Task: estimate the r2SCAN result for an oxygen self-interstitial (O_i) in Cu2La2SrO6 (space group I4/mmm, no. 139).
Answer: binding energy of one added O atom 0.90 eV, volume that one added O atom takes up 6.5 Å³, change of the cell's net moment with one O atom added 0.00 μB and size of the change of volume on adding one O atom 6.5 Å³